{"compound": "wurtzite GaSb", "method": "MACE-MPA-0 (machine-learned potential)", "cell volume (4 atoms) [Å³]": 118.9, "volume per atom [Å³]": 29.72}
{"compound": "Cu₂O₂Sr", "space_group": "I4₁/amd", "method": "hybrid DFT (HSE06)", "cell volume [Å³]": 297.2, "number of atoms in the cell": 20}
{"compound": "HfMnSi", "space_group": "Pnma", "method": "DFT (PBE)", "cell volume (Z = 4) [Å³]": 180.8}
{"compound": "NbO₈RuV₂", "space_group": "Cmmm", "method": "SevenNet-0 (machine-learned potential)", "cell volume (24 atoms) [Å³]": 265.7}
{"compound": "InCuSe2", "space_group": "R-3m", "method": "DFT (r2SCAN)", "cell volume (hexagonal axes, 12 atoms) [Å³]": 316.8}
{"compound": "Mn₁₀PbSi", "space_group": "C2/m", "method": "DFT (r2SCAN)", "cell volume [Å³]": 370.5, "number of formula units Z": 2, "volume per atom [Å³]": 15.44}
{"compound": "Au₃ErSb₄Sm₂", "space_group": "I4̄2d", "method": "DFT (r2SCAN)", "cell volume (40 atoms) [Å³]": 983.6, "volume per atom [Å³]": 24.59}
{"compound": "AlCu", "space_group": "P4/mmm", "method": "PET-OMat-S (machine-learned potential)", "cell volume (6 atoms) [Å³]": 82.86}
{"compound": "Se₂Te₂TiZr", "space_group": "P2/m", "method": "DFT (LDA)", "cell volume [Å³]": 148.6, "number of formula units Z": 1}
{"compound": "AlIn₂N₄Sc", "space_group": "Fmmm", "method": "PET-OMat-S (machine-learned potential)", "cell volume [Å³]": 742.1, "number of formula units Z": 8}
{"compound": "AgS₂", "space_group": "Cc", "method": "PET-OMat-S (machine-learned potential)", "cell volume (24 atoms) [Å³]": 541.0}
{"compound": "BIr₂", "space_group": "P6₃/mmc", "method": "DFT (r2SCAN)", "cell volume [Å³]": 71.01, "number of formula units Z": 2}